DFT results

Compound & Symmetry & Method & Hyperbolic window width [eV] & ⟨ε_2^inter⟩ (800–2500 nm) \\
\hline
Ni7GaB2 & I4/mmm & r²SCAN & 0.00 & 54 \\
Mg2Ag3In & C2/c & r²SCAN & 0.00 & 52 \\
In7 Mg3 Ni2 & Cmmm & r²SCAN & 0.00 & 58 \\
B11 ZrAg & P4/nmm & r²SCAN & 0.00 & 35 \\
Al2 Au1 Hf2 & C2/m & r²SCAN & 0.00 & 38 \\
Al2 Cu5 Zn2 & C2/m & r²SCAN & 0.00 & 24 \\
Ca5 Pd1 Zn4 & P4/mmm & r²SCAN & 0.00 & 18 \\
Ge4 Rh4 Sr3 & Immm & r²SCAN & 0.00 & 33 \\